DFT results

In5Se (#12) by r2SCAN meta-GGA → colour CIELAB (L*) 87, colour CIELAB (a*) -1, colour CIELAB (b*) 1, colour CIELAB (C*) 1
Cu2PtMg (#119) by r2SCAN meta-GGA → absorption of a small sphere in water (400 to 700 nm) 21 μm²/μm³, absorption of a small sphere in water (700 to 1350 nm) 4.2 μm²/μm³